Computed values

Q: What does r²SCAN+rVV10 give for amorphous Ta50Hf28Al22 oxide (remark: a learned potential made the glass)?
A: The high-frequency relative permittivity (ε∞) is 4.03 and the εs is 16.8.

Task: estimate the TASK result for MgWRh2 in P4/mmm (+3% biaxial strain parallel to (100)).
Answer: theoretical E_gap 0.00 eV

Q: What does DFT (r2SCAN) give for Ni42W35B15P8 glass (remark: a learned potential made the glass)?
A: The constant-volume specific heat (harmonic approximation, 500 K) is 0.254 J/(g K) and the constant-volume specific heat (harmonic approximation, 600 K) is 0.258 J/(g K).

Task: estimate the r²SCAN+rVV10 result for Sn4TeSe3 in Pm.
Answer: shear elastic modulus 18.9 GPa, modulus of elasticity 46.6 GPa, Poisson coefficient 0.23, density ρ 6.10 g/cm³, bulk modulus 27.8 GPa and universal anisotropy 1.5

Task: estimate the SevenNet-l3i5 (machine-learned potential) result for Mn5Pd in P-62m.
Answer: arithmetic mean of the Voigt and Reuss shear moduli 77.51 GPa, E_VRH 212.8 GPa, stiffness matrix element C11 382.7 GPa, stiffness matrix element C12 256.2 GPa, stiffness matrix element C13 189.7 GPa and stiffness matrix element C33 478.6 GPa

Q: What does r²SCAN+rVV10 give for BaSeS2 in P-421m?
A: The E_above_hull is 0.0 meV atom⁻¹, the cohesive energy of the solid is 4.08 eV/atom and the density ρ is 4.58 g/cm³.

Q: What does SevenNet-0 (machine-learned potential) give for Cu2HgSnSe2S2 in Fmm2 (-1.6% biaxial strain in the (001) plane)?
A: The mean atomic volume is 23.4 Å³/atom.

Task: estimate the HSEsol result for the (010) surface of TlSbO4 in Cmmm (10.8 Å film).
Answer: theoretical direct band gap 1.641 eV

Q: What does DFT (r2SCAN) give for Sc4MgRuGa2 in R-3m?
A: The free-carrier plasma energy without interband screening is 3.27 eV, the ħω of the lowest plasmon is 13.54 eV, the fraction of incident sunlight absorbed by an opaque specimen is 46 %, the T_lum (film thickness 10 nm) is 21 %, the spectral extent of optical hyperbolicity is 0.00 eV and the absorptive part ε2 of the interband dielectric function averaged from 800 to 2500 nm is 29.

Q: What does r²SCAN shifted to the HSE06 gap give for CsV3O6(SeO3)2 in P63?
A: The static index of refraction (electronic only) is 2.09, the ε∞ is 4.38, the index of refraction at 589 nm is 2.17, the Δn (long-wavelength limit) is 0.275, the double refraction for 589 nm light is 0.308 and the Abbe coefficient is 19.

Q: What does DFT (r2SCAN) give for MgZn4Se5 in P3m1?
A: The mean atomic volume is 23.4 Å³/atom.

Task: estimate the DFT (PBEsol) result for TiTaO4 in I41/a (at 20 GPa).
Answer: total magnetic moment per atom 0.16 μB/atom

Task: estimate the DFT (r2SCAN) result for Mg5Ag6Sn in Cmmm.
Answer: C_abs/V of a small sphere in water (400–700 nm) 11 μm²/μm³ and C_abs/V of a small sphere in water (700–1350 nm) 3.6 μm²/μm³

Task: estimate the r²SCAN+D3(BJ) result for Ti3STe5 in P3m1 (+1% biaxial strain in the (0001) plane).
Answer: density of states N(E) averaged over approximately EF ± 0.2 eV 0.400 states/eV per atom, energy relative to the unstrained structure 1.588 meV atom⁻¹ and average of the two in-plane principal stresses (tension taken as positive) 1.018 GPa

Q: What does DFT (r2SCAN) give for Rb2GaF5 in P4/mmm?
A: The number of electrons in occupied 2p states per F atom is 5.7 and the VBM-referenced center of mass of the occupied F 2p partial DOS is -1.13 eV.

Q: What does r²SCAN+U give for RbV2MoO8 in P-1?
A: The Bader partial charge averaged over Rb sites is 0.91 e, the Bader partial charge averaged over V sites is 2.28 e, the Bader partial charge averaged over Mo sites is 2.79 e and the Bader partial charge averaged over O sites is -1.03 e.